r²SCAN gives Ti2V (space group P-3m1) a ρ_calc of 5.157 g/cm^3, an average nearest-neighbor distance ⟨dNN⟩ of 2.686 Å, a cell parameter a of 4.449 Å, a c of 2.756 Å and a mean bond length between the V site and its 8 nearest neighbours of 2.703 Å.

r²SCAN predicts that Sc3Ir2Ag (space group Cmmm) has a ρ_calc of 9.906 g/cm^3, an average nearest-neighbor distance ⟨dNN⟩ of 2.784 Å, a cell parameter a of 4.715 Å, a unit-cell edge length b of 14.06 Å, a c of 3.171 Å and a mean bond length between the Ag site and its 8 nearest neighbours of 2.882 Å.

r²SCAN+rVV10 gives non-crystalline Si0.95B0.05O0.64N0.89 (remark: a learned potential made the glass) a volumetric mass density of 2.728 g/cm^3, an elastic modulus (E) of 173.189 GPa, a mean cation coordination number of 3.946, an average bond length of 1.691 Å and an energy of formation ΔEf of -1.746 eV/atom.

r²SCAN gives K9Na3HgBe5F24 (space group R3) a ρ_calc of 3.07 g/cm^3, an energy relative to competing phases of 36 meV atom⁻¹ and a cohesive energy of the solid of 4.35 eV/atom.

r²SCAN predicts that NaU2Hf4P7 (space group P-6m2) has a ρ_calc of 8.43 g/cm^3, a cohesive energy of the solid of 5.65 eV/atom and an electronic density of states at the Fermi level N(EF) of 0.372 per eV per atom.

r²SCAN predicts that Ta5Al3 (space group C2/m) has a ρ_calc of 12.1 g/cm^3.

r²SCAN predicts that SrCu4Si (space group Cmmm) has a ρ_calc of 6.52 g/cm^3, an energy relative to competing phases of 47 meV atom⁻¹, a cohesive energy of the solid of 3.84 eV/atom and an electronic density of states at the Fermi level N(EF) of 0.42 per eV per atom.

r²SCAN+rVV10 gives ZnSn2Sb2 (space group F222) a ρ_calc of 5.70 g/cm^3, an energy relative to competing phases of 5 meV atom⁻¹, a cohesive energy of the solid of 2.90 eV/atom and an electronic density of states at the Fermi level N(EF) of 0.01 per eV per atom.

r²SCAN predicts that TiMo2Si6 (space group Fmmm) has a ρ_calc of 5.55 g/cm^3, an energy relative to competing phases of 69 meV atom⁻¹, a cohesive energy of the solid of 5.31 eV/atom and an electronic density of states at the Fermi level N(EF) of 0.32 per eV per atom.

r²SCAN predicts that MoCo3Si2 (space group P4/mmm) has a ρ_calc of 8.133 g/cm^3, an average nearest-neighbor distance ⟨dNN⟩ of 2.379 Å, a cell parameter a of 2.720 Å, a c of 9.074 Å and a first-shell ⟨d⟩ at the Co site of 2.531 Å.

r²SCAN gives ThPt2Ge2 (space group P4/nmm) a ρ_calc of 13.4 g/cm^3.

r²SCAN+rVV10 gives PdScTe3 (space group P4mm) a ρ_calc of 7.14 g/cm^3, an energy relative to competing phases of 206 meV atom⁻¹, a cohesive energy of the solid of 3.93 eV/atom and an electronic density of states at the Fermi level N(EF) of 0.40 per eV per atom.